Simulation summary

formula, symmetry, case, method, remark, result
CuAsO2, P-1, -, r²SCAN+rVV10, -, hole DOS effective mass 4.1 m0; VB effective density of states at 300 K 2.1e+20 per cm³; energy spacing of the two uppermost valence bands 0.83 eV
Zr2InN, P63/mmc, -, r2SCAN, -, n(N 2p) per atom summed over filled states 4.0; occupied N 2p band center relative to the Fermi level -5.41 eV
rhombohedral Sr₆HoSc(BO₃)₆, "R3̄, #148", temp. 600 K, r2SCAN, -, phonon thermal conductivity (κph) 1.1 W m⁻¹ K⁻¹; isotopically pure κph 1.1 W m⁻¹ K⁻¹; κL at 100 nm grain size 1.0 W m⁻¹ K⁻¹; lattice thermal diffusivity 0.38 mm²/s; volumetric heat capacity at constant volume 2.87 MJ/(m³ K); heat-capacity-weighted phonon–phonon linewidth in per cent of frequency 7.1
La3Pd2Cu, P4/mmm, -, r2SCAN, -, DOS(EF) 0.73 per eV per atom
tetragonal Ca₂OTe, "P4/nmm, #129", -, HSE06, -, calculated band-gap energy 2.79 eV
La3Se2S, I4/mmm, -, r²SCAN+rVV10, -, shear modulus G 36.4 GPa; Young's modulus 94.7 GPa; ν 0.30; D_calc 6.18 g/cc; K 79.1 GPa; universal anisotropy 3.3
MoTe₂ monolayer supported on VS₂, -, -, r²SCAN+rVV10, -, work of adhesion W_adh for rigid separation 0.343 J/m^2; interlayer spacing at the contact 3.436 Å; contact work function 5.680 eV; vacuum-level shift ΔE_vac upon sheet adsorption -0.659 eV
Sr2VN3, C2/c, V vacancy, r²SCAN with HSE06 band edges, further charges may be stable, charge-state transition level (3+/+) referenced to the VBM 0.78 eV; charge-state transition level (3+/+) under the CBM 1.75 eV; charge-state transition level (+/0) referenced to the VBM 1.71 eV; charge-state transition level (+/0) under the CBM 0.82 eV